DFT results

| Compound | Space group | Method | Remark | Magnetic moment [μB/formula unit] |
|---|---|---|---|---|
| Ce2ZrSe5 | Pnma | DFT (r2SCAN) | - | 2.0 |
| LiCuInF6 | P4_2nm | DFT (r2SCAN) | - | 0.00 |
| LiGeTe2 | P-1 | r²SCAN+rVV10 | - | 0.00 |
| Ba2Sr3O(O2)4 | I4/mmm | DFT (r2SCAN) | - | 0.00 |
| Zn2Ge3Cu3O8 | P4mm | DFT (LDA) | doubtful: it relaxed to a cell whose proportions differ from the given one's by over 8% | 0.00 |
| CuMn2InTe4 | I-42m | r²SCANh | - | 0.00 |
| TlSrTiBr6 | Cc | r²SCAN+U+rVV10 | - | 1.00 |
| LiGeAs | R3m | HSE06+D3 | - | 0.00 |
| TiVO4 | P-42_1m | r²SCAN+D3(BJ)-ATM | other calculations of this phase find no net moment | 1.00 |
| LiMgIn | Cmcm | DFT (r2SCAN) | - | 0.00 |
| FePd2Ni | P2/m | MN15-L | another spin order may be lower | 4.62 |
| Sc6CAs2 | P2_1/c | DFT (r2SCAN) | - | 1.64 |
| KGe3NbO9 | P-6c2 | DFT (r2SCAN) | - | 0.00 |
| K2CuMnF6 | Fm-3m | DFT (PBEsol) | another spin order may be lower | 4.0 |
| orthorhombic LaGaO3 | - | HSEsol | - | 0.00 |
| RaAg2Au4 | Pnnm | DFT (r2SCAN) | - | 0.00 |
| CaBe2F6 | P2 | hybrid DFT (HSE06) | - | 0.00 |
| Th2Mn3Co | P6_3/mmc | DFT (r2SCAN) | - | 0.00 |
| Cu13O7 | P-1 | r²SCAN+U | the magnetic order is undecided | 1.0 |
| CsLiWO4 | Cc | DFT (r2SCAN) | - | 0.00 |
| La2NbO5 | I4/m | DFT (r2SCAN) | - | 0.00 |
| CdInCrS4 | Imma | DFT (r2SCAN) | - | 0.00 |
| trirutile-type Li2MoF6 | P42/mnm | r²SCAN+U | the magnetic order is undecided | 2.00 |
| Mn2Mo3O8 | P63mc | vdW-DF-cx | - | 0.00 |